NaMo6Cl13 in P-1, (001) surface, ending in Cl over Cl and Cl and, on the other side, ending in Na over Cl
functional: r2SCAN+U+rVV10
mean surface energy: 0.27 J/m²
empty surface states below conduction bottom: 0.25 eV
mean tensile surface stress averaged over directions: 0.0 N/m

(0001)-oriented ScAuGe surface in #186, Au termination above Ge and, on the other side, Sc termination above Ge
functional: DFT (r2SCAN)
mean surface energy: 1.39 J/m²
mean tensile surface stress averaged over directions: 0.2 N/m